DFT results

Compound, Space group, Theory, Result
Li2FeO3, C2/m, r2SCAN+U, cell volume (24 atoms) 205.9 Å³
RbCd4P2As, R-3m, rev-vdW-DF2, cell volume (hexagonal axes) 636.1 Å³; number of formula units Z 3; volume per atom 26.50 Å³
Ba6Al4(B6O13)(B6O14)(BO3)2, P-1, rev-vdW-DF2, cell volume (114 atoms) 1432 Å³
Li(H2SeO3)(HSeO3), Pc, revPBE+D3, cell volume (24 atoms) 259.2 Å³
LiNiPO4, Pnma, r2SCAN0, cell volume 269.9 Å³; number of atoms in the cell 28
LiY2ZnIn2, P-6m2, PBE, cell volume (Z = 1) 140.5 Å³; volume per atom 23.42 Å³
LiGa(CO3)2, R-3, r²SCAN, "cell volume (hexagonal axes, 30 atoms) 268.8 Å³"
ScPtCuIn, F-43m, r2SCAN+SOC, cell volume 270.4 Å³; number of atoms in the cell 16
L11 AgSbTe2, -, PBEsol, "cell volume (hexagonal axes, Z = 3) 323.3 Å³"
Ca2SiO4, C2/c, rigid-ion Morse (force field), cell volume (Z = 4) 371.1 Å³
ZrTa2Ga9, C2/m, PBE, cell volume (24 atoms) 399.2 Å³
Ta4VGe3, I4/mcm, PBEsol, cell volume (Z = 4) 499.0 Å³; volume per atom 15.59 Å³
delta-AuSn, P63/mmc, LAK, cell volume (Z = 2) 100.6 Å³; volume per atom 25.15 Å³
ZrTaAu8, Cmmm, r2SCAN+D3(BJ)-ATM, cell volume (20 atoms) 356.0 Å³; volume per atom 17.80 Å³
CaMn(SeO3)2, Pc, r2SCAN+U, cell volume 273.6 Å³; number of atoms in the cell 20
CsBS2, P-6m2, r²SCAN, cell volume 406.8 Å³; number of formula units Z 3; volume per atom 33.90 Å³
LaZrNi4Ga2, P-6m2, r²SCAN, cell volume 129.2 Å³; number of formula units Z 1; volume per atom 16.15 Å³
inverse Heusler Fe2CoGa, -, OFR2, cell volume 180.1 Å³; number of atoms in the cell 16; volume per atom 11.26 Å³
CoAlO3, R-3, PBE, cell volume (hexagonal axes) 264.2 Å³; number of atoms in the cell 30
nickeline (NiAs), P63/mmc, PBE, cell volume 58.15 Å³; number of atoms in the cell 4
MgCu8Zn2, Immm, r²SCAN, cell volume 280.5 Å³; number of atoms in the cell 22
Zr2RuGe, P21/m, HSE06, cell volume (8 atoms) 149.6 Å³; volume per atom 18.70 Å³
InSe, C2/m, HSE06+D3, cell volume (Z = 4) 225.9 Å³; volume per atom 28.24 Å³
BaSbAs, P21/m, PBEsol, cell volume (6 atoms) 187.8 Å³